Calculated properties

Formula & Space group & Method & Result \\
\hline
VCu2 & Immm & PET-OMat-S (machine-learned potential) & polycrystalline shear modulus in the Voigt-Reuss-Hill approximation 55.83 GPa; E$_{VRH}$ 150.1 GPa; Voigt-Reuss-Hill Poisson ratio ν$_{VRH}$ 0.344; longitudinal sound speed in the polycrystalline material 5.401 km s⁻¹; transverse acoustic velocity v$_{T}$ in polycrystalline form 2.633 km s⁻¹; θ$_{D}$^el 382.2 K \\
Na$_{2}$ThCl$_{6}$ & P$\bar{3}$1m & PET-OMat-S+D3(BJ) (machine-learned potential) & polycrystalline shear modulus in the Voigt-Reuss-Hill approximation 6.72 GPa; E$_{VRH}$ 17.10 GPa; elastic stiffness c11 29.74 GPa; elastic stiffness c12 9.92 GPa; elastic stiffness c13 5.61 GPa; elastic stiffness c33 16.71 GPa \\